Computed values

CuPdSc (space group Cmcm) was studied in DFT (r2SCAN), where its colour parameter L* equals 73, its CIE 1976 a* coordinate equals 7, its CIELAB b* equals 2 and its C* (CIELAB color) equals 8.

Ca2NiPtP2 (space group Pmc21) was studied in DFT (r2SCAN), where its colour parameter L* equals 74, its CIE 1976 a* coordinate equals -2, its CIELAB b* equals 6 and its C* (CIELAB color) equals 6.

Within DFT (r2SCAN), Hf₂NiTa (space group P4/mmm) is found to have a colour parameter L* of 84, a CIE 1976 a* coordinate of -1, a CIELAB b* of 9 and a C* (CIELAB color) of 9.

InRhTm (space group P-62m) was studied in DFT (r2SCAN), where its colour parameter L* equals 74, its CIE 1976 a* coordinate equals 4, its CIELAB b* equals -6 and its C* (CIELAB color) equals 7.

Within r2SCAN+rVV10, Bi₂Sc (space group I4/mmm) is found to have a colour parameter L* of 80, a CIE 1976 a* coordinate of 0.00, a CIELAB b* of 1 and a C* (CIELAB color) of 1.

Al₂HfPd₄Y (space group P-6m2) was studied in DFT (r2SCAN), where its colour parameter L* equals 67, its CIE 1976 a* coordinate equals 19, its CIELAB b* equals -7 and its C* (CIELAB color) equals 20.

Within DFT (r2SCAN), Mg₃Y₂ (space group P4/mmm) is found to have a colour parameter L* of 82, a CIE 1976 a* coordinate of 1, a CIELAB b* of 2 and a C* (CIELAB color) of 2.

Within DFT (r2SCAN), B₆RuY₂ (space group Pbam) is found to have a colour parameter L* of 75, a CIE 1976 a* coordinate of -1, a CIELAB b* of 2 and a C* (CIELAB color) of 2.

Within DFT (r2SCAN), Mg₄Pt₄Sr₃ (space group Immm) is found to have a colour parameter L* of 78, a CIE 1976 a* coordinate of 4, a CIELAB b* of 7 and a C* (CIELAB color) of 9.

ScZrNiIr (space group F-43m) was studied in DFT (r2SCAN), where its colour parameter L* equals 69, its CIE 1976 a* coordinate equals 5, its CIELAB b* equals 4 and its C* (CIELAB color) equals 6.

Y2ScAl2 (space group P4/mbm) was studied in DFT (r2SCAN), where its colour parameter L* equals 73, its CIE 1976 a* coordinate equals 6, its CIELAB b* equals -1 and its C* (CIELAB color) equals 6.

Sr2Pd4In3Sb (space group P-4m2) was studied in DFT (r2SCAN), where its colour parameter L* equals 86, its CIE 1976 a* coordinate equals -2, its CIELAB b* equals 16 and its C* (CIELAB color) equals 16.